## HgCdTe₂ (Pnma)
r2SCAN+rVV10 results
cell volume V: 640.8 Å³
number of formula units Z: 4

## TiFeO₃ (R3c)
GGA-PBEsol results
cell volume V (hexagonal axes, Z = 6): 298.9 Å³

## CaCu₂Sc₂O₆ (C2/m)
r2SCAN+U results
cell volume V (22 atoms): 252.3 Å³

## Ti3ZrO8 (I-42m)
MACE-MPA-0 (machine-learned potential) results
cell volume V: 259.4 Å³
number of formula units Z: 2

## Sc₂ZrAs₂Se₂ (P2/c)
r2SCAN+rVV10 results
cell volume V (Z = 4): 637.3 Å³

## MoO₂Br₂ (Cc)
DFT-LDA results
cell volume V: 421.5 Å³
number of atoms in the cell: 20

## CsAgBr3 (I4/mmm)
GGA-PBEsol results
cell volume V: 617.5 Å³
number of formula units Z: 4

## Mg(OH)2·H2O (P1)
r2SCAN+D3 results
cell volume V: 118.9 Å³
number of atoms in the cell: 16

## Sc₃CoC₄ (Immm)
DFT-LDA results
cell volume V: 168.2 Å³
number of formula units Z: 2

## Mn₃Co₄Si (R3̄m)
r²SCAN results
cell volume V (hexagonal axes, 24 atoms): 268.1 Å³

## Sn4GeTe5 (I4)
r2SCAN+rVV10 results
cell volume V: 618.2 Å³
number of atoms in the cell: 20

## Li4WO5 (Cm)
r2SCAN+U results
cell volume V: 695.2 Å³
number of atoms in the cell: 80